Task: estimate the r2SCANh result for cubic Ga5La3O12 (Ia-3d, no. 230).
Answer: electronic contribution to the dielectric constant 3.82, lowest Γ-point optical vibrational wavenumber 84 cm^-1 and highest Γ-point phonon frequency including LO–TO splitting 713 cm^-1

Task: estimate the ensemble Monte Carlo (on r2SCAN's valleys corrected by HSE06) result for AgGaTe2 (I-42d).
Answer: average electron transit velocity for the first 50 nm traveled in a 20 kV/cm field 2.05 10⁷ cm/s and electron vd (20 kV/cm) 0.699 10⁷ cm/s

Task: estimate the r2SCAN shifted to the HSE06 gap result for Ba2HfP2N6 (R-3m).
Answer: calculated optical absorption onset relative to Eg 1.53 eV, direct absorption edge (α = 10 μm⁻¹) 4.62 eV, α at 589 nm (direct transitions only) 0.00 per μm and limiting efficiency of a 0.5-micrometre-thick solar cell based on the direct absorption spectrum 0.5 %

Task: estimate the TPSS result for orthorhombic Ir3O8Ru (Immm, no. 71) (-3% biaxial strain in the (100) plane).
Answer: density of electronic states g(E) within roughly 0.4 eV on either side of the Fermi level 0.445 states/eV per atom